Calculated properties

r2SCAN+rVV10 predicts that amorphous Sn13.3Zr9.6Mg7.4Ga6.6O63.1 (remark: a learned potential made the glass; this method failed its lab check; its conductivities tend to be low) has a Allen-Feldman thermal conductivity (100 K) of 0.456 W/(m K), a Allen-Feldman thermal conductivity (150 K) of 0.632 W/(m K), a Allen-Feldman thermal conductivity (200 K) of 0.756 W/(m K), a Allen-Feldman thermal conductivity (250 K) of 0.843 W/(m K), a Allen-Feldman thermal conductivity (400 K) of 0.980 W/(m K) and a Allen-Feldman thermal conductivity (500 K) of 1.02 W/(m K).
r2SCAN+rVV10 predicts that amorphous Ge50Se24Te17S9 (remark: a learned potential made the glass; this method failed its lab check; its conductivities tend to be low) has a Allen-Feldman thermal conductivity (100 K) of 0.171 W/(m K), a Allen-Feldman thermal conductivity (150 K) of 0.183 W/(m K), a Allen-Feldman thermal conductivity (200 K) of 0.188 W/(m K), a Allen-Feldman thermal conductivity (250 K) of 0.190 W/(m K), a Allen-Feldman thermal conductivity (400 K) of 0.193 W/(m K) and a Allen-Feldman thermal conductivity (500 K) of 0.194 W/(m K).
r2SCAN+rVV10 predicts that amorphous GeTe (atomic ratio Ge:Te = 42:58) (remark: a learned potential made the glass; this method failed its lab check; its conductivities tend to be low) has a Allen-Feldman thermal conductivity (600 K) of 0.167 W/(m K).
r2SCAN+rVV10 gives amorphous Si68Ca32 oxynitride with 54% N (remark: a learned potential made the glass; this method failed its lab check; its conductivities tend to be low) a Allen-Feldman thermal conductivity (100 K) of 0.449 W/(m K), a Allen-Feldman thermal conductivity (150 K) of 0.654 W/(m K), a Allen-Feldman thermal conductivity (200 K) of 0.798 W/(m K), a Allen-Feldman thermal conductivity (250 K) of 0.902 W/(m K), a Allen-Feldman thermal conductivity (400 K) of 1.08 W/(m K) and a Allen-Feldman thermal conductivity (500 K) of 1.14 W/(m K).